Calculated properties

| formula | functional | remark | result |
|---|---|---|---|
| InGaAs2(001) [zincblende (100)]/MgS(100) heterostructure | r2SCAN+rVV10 with HSE06 band edges | - | valence-band edge of InGaAs2 above that of MgS 2.06 eV; conduction-band edge of InGaAs2 above that of MgS -1.21 eV |
| SrGd2O4(100)/Si(111) heterostructure, coincidence cell 2 | r2SCAN+rVV10 with HSE06 band edges | 4f levels left out | valence-band edge of SrGd2O4 above that of Si -2.16 eV; conduction-band edge of SrGd2O4 above that of Si 1.81 eV |